r²SCAN predicts that Ba₂InSn₂ in C2/m has a CIELAB lightness of 77, a redness (a*) of 0.00, a color parameter b* of -2 and a colour coordinate C* (CIELAB) of 2.

r²SCAN predicts that Hf3Cu2Ga4 in C2/m has a CIELAB lightness of 74, a redness (a*) of 0.00, a color parameter b* of 4 and a colour coordinate C* (CIELAB) of 4.

r²SCAN predicts that PtAuZn₂ in I4/mmm has a CIELAB lightness of 80, a redness (a*) of 7, a color parameter b* of 13 and a colour coordinate C* (CIELAB) of 15.

r²SCAN gives La8Ga2Al in Immm a CIELAB lightness of 85, a redness (a*) of 0.00, a color parameter b* of 1 and a colour coordinate C* (CIELAB) of 1.

r²SCAN predicts that LaY2Ag2Al7 in R-3m has a CIELAB lightness of 81, a redness (a*) of -2, a color parameter b* of 2 and a colour coordinate C* (CIELAB) of 3.

r²SCAN gives Ag3Au12Sb in P4/mmm a CIELAB lightness of 85, a redness (a*) of 7, a color parameter b* of 11 and a colour coordinate C* (CIELAB) of 13.

r²SCAN gives CuSnP in P-6m2 a CIELAB lightness of 85, a redness (a*) of 1, a color parameter b* of 2 and a colour coordinate C* (CIELAB) of 2.

r²SCAN predicts that Cu2AgAl2 in P4/mbm has a CIELAB lightness of 89, a redness (a*) of 0.00, a color parameter b* of 0.00 and a colour coordinate C* (CIELAB) of 1.

r²SCAN predicts that Sc4Rh2CuGa in R-3m has a CIELAB lightness of 64, a redness (a*) of 9, a color parameter b* of -3 and a colour coordinate C* (CIELAB) of 10.

r²SCAN predicts that Nb₆WIr in Amm2 has a CIELAB lightness of 84, a redness (a*) of 0.00, a color parameter b* of 5 and a colour coordinate C* (CIELAB) of 5.

r²SCAN gives TiFeAl₂ in F-43m a CIELAB lightness of 77, a redness (a*) of 2, a color parameter b* of 3 and a colour coordinate C* (CIELAB) of 3.

r²SCAN gives Zr₄PtZn in I422 a CIELAB lightness of 81, a redness (a*) of 3, a color parameter b* of 4 and a colour coordinate C* (CIELAB) of 5.

r²SCAN gives W5Mo in Cmmm a CIELAB lightness of 80, a redness (a*) of -2, a color parameter b* of 3 and a colour coordinate C* (CIELAB) of 4.

r²SCAN gives HfTi₄N₄ in I4/m a CIELAB lightness of 85, a redness (a*) of -4, a color parameter b* of 10 and a colour coordinate C* (CIELAB) of 10.

r²SCAN predicts that Sc₂Fe₃Ru in R-3m has a CIELAB lightness of 80, a redness (a*) of 4, a color parameter b* of 2 and a colour coordinate C* (CIELAB) of 4.

r²SCAN predicts that Sr₂BiF₈ in Immm has a CIELAB lightness of 28, a redness (a*) of 4, a color parameter b* of 1 and a colour coordinate C* (CIELAB) of 4.

r²SCAN gives ErZnGa in P6₃/mmc a CIELAB lightness of 75, a redness (a*) of 6, a color parameter b* of 11 and a colour coordinate C* (CIELAB) of 13.

r2SCAN+rVV10 predicts that Y4RuSe2 in Cmcm has a CIELAB lightness of 69, a redness (a*) of 1, a color parameter b* of 5 and a colour coordinate C* (CIELAB) of 5.

r²SCAN gives Hf₃PdAl₃Si₂ in P-62m a CIELAB lightness of 78, a redness (a*) of 1, a color parameter b* of 4 and a colour coordinate C* (CIELAB) of 4.

r²SCAN predicts that Ta₄Nb₅Pd in P4/mmm has a CIELAB lightness of 82, a redness (a*) of 1, a color parameter b* of 11 and a colour coordinate C* (CIELAB) of 11.

r²SCAN gives Sr₂Ag₅Zn₅ in Pmmm a CIELAB lightness of 89, a redness (a*) of -1, a color parameter b* of 7 and a colour coordinate C* (CIELAB) of 7.

r²SCAN predicts that LaCuGa₂ in Cmmm has a CIELAB lightness of 76, a redness (a*) of -2, a color parameter b* of 2 and a colour coordinate C* (CIELAB) of 2.

r²SCAN gives Y₆AgSe₅ in C2/m a CIELAB lightness of 75, a redness (a*) of 2, a color parameter b* of 24 and a colour coordinate C* (CIELAB) of 24.

r²SCAN gives Zr5Zn4In in P4/mmm a CIELAB lightness of 79, a redness (a*) of -1, a color parameter b* of 1 and a colour coordinate C* (CIELAB) of 2.

r²SCAN gives WRh₂Ir in Amm2 a CIELAB lightness of 83, a redness (a*) of 0.00, a color parameter b* of -2 and a colour coordinate C* (CIELAB) of 2.

r²SCAN predicts that CaLaGa₂ in P4/mmm has a CIELAB lightness of 84, a redness (a*) of -1, a color parameter b* of 3 and a colour coordinate C* (CIELAB) of 3.

r²SCAN gives ScHfZr in I4mm a CIELAB lightness of 76, a redness (a*) of 5, a color parameter b* of 1 and a colour coordinate C* (CIELAB) of 5.

r²SCAN predicts that Ca₂ZnAl in Amm2 has a CIELAB lightness of 82, a redness (a*) of -1, a color parameter b* of 2 and a colour coordinate C* (CIELAB) of 2.

r²SCAN predicts that CaRh₂In₂ in P4/mbm has a CIELAB lightness of 75, a redness (a*) of 7, a color parameter b* of 4 and a colour coordinate C* (CIELAB) of 8.

r²SCAN gives TbPd₂Si₂ in I4/mmm a CIELAB lightness of 77, a redness (a*) of 2, a color parameter b* of 12 and a colour coordinate C* (CIELAB) of 12.

r²SCAN predicts that YAu₆Al in C2/m has a CIELAB lightness of 85, a redness (a*) of -1, a color parameter b* of 7 and a colour coordinate C* (CIELAB) of 7.

r2SCAN+rVV10 gives BiSbAs in C2/m a CIELAB lightness of 83, a redness (a*) of 1, a color parameter b* of -5 and a colour coordinate C* (CIELAB) of 5.